DFT results

Task: estimate the r²SCAN result for Ca₅C₂Se in Cm.
Answer: elastic constant (C46) -0.8 GPa